Computed values

Calculations on carbon at the oxygen position in 3R-YCuO2 with r2SCAN with HSE06 band edges yield a (3+/4+) thermodynamic transition level above the valence band edge of 0.29 eV, a (3+/4+) thermodynamic transition level below the conduction band edge of 3.63 eV, a (1−/0) thermodynamic transition level above the valence band edge of 2.19 eV, a (1−/0) thermodynamic transition level below the conduction band edge of 1.72 eV, a (2−/1−) thermodynamic transition level above the valence band edge of 2.88 eV and a (2−/1−) thermodynamic transition level below the conduction band edge of 1.03 eV.
With HSE06, we obtain for a missing beryllium atom in Zn3BeO4 (space group Pmn2_1) a (2−/1−) thermodynamic transition level above the valence band edge of 1.63 eV and a (2−/1−) thermodynamic transition level below the conduction band edge of 1.86 eV.
With r2SCAN, we obtain for NbWMn4 (space group P-3m1) (remark: metallic, and in good metals electrons carry most of the heat) a ratio of bulk modulus to shear modulus of 1.13, a longitudinal acoustic velocity of 5.20 km s⁻¹, a v_t of 3.31 km s⁻¹, an average speed of sound of 3.64 km s⁻¹, a Debye temperature T_D of 449 K and a minimum lattice thermal conductivity of 1.1 W/mK.
Calculations on the complex formed by carbon at the nitrogen position and boron at the silicon position in beta-Si3N4 with r2SCAN yield a (1+/2+) thermodynamic transition level above the valence band edge of -0.55 eV, a (0/1+) thermodynamic transition level above the valence band edge of 0.56 eV, a (1−/0) thermodynamic transition level above the valence band edge of 0.92 eV and a (2−/1−) thermodynamic transition level above the valence band edge of 2.56 eV.
Calculations on Tl2W3Te7I6(11-22) surface (space group P31m) with r2SCAN+rVV10 (remark: perhaps lowered by a distortion) yield a surface energy γ of 0.15 J/m2.
With SOGGA, we obtain for Sr3Se2Te (space group P-3m1) (remark: without LO-TO splitting) a highest-frequency Γ mode without LO–TO splitting of 175 1/cm.
Calculations on Cs2Cu3CoF12 (space group P1) with r2SCAN+U yield a number of 5p electrons per cesium atom in filled states of 6.0, an occupied Cs 5p band center relative to the valence band maximum of -5.96 eV, a number of 3d electrons per copper atom in filled states of 8.9, an occupied Cu 3d band center relative to the valence band maximum of -3.95 eV, a number of 3d electrons per cobalt atom in filled states of 6.6 and an occupied Co 3d band center relative to the valence band maximum of -5.51 eV.
Calculations on IrCu4 (space group Immm) with PBEsol yield an average DOS within approximately ±0.2 eV of the Fermi level of 0.594 states/eV per atom.